Simulation summary

1. Sr2PdP [P21/m]: r2SCAN+rVV10 energy above hull 127 meV/atom, cohesive energy 3.88 eV/atom, states at Fermi level 0.60 per eV per atom, unenhanced Sommerfeld coefficient 5.64 mJ/(mol K²), density 4.90 g/cm³
2. Ti4AgBi [Cmmm, No. 65]: r²SCAN energy above hull 59 meV/atom, cohesive energy 4.07 eV/atom, states at Fermi level 0.54 per eV per atom, unenhanced Sommerfeld coefficient 7.62 mJ/(mol K²), density 7.60 g/cm³, formation energy with spin-orbit coupling -0.068 eV/atom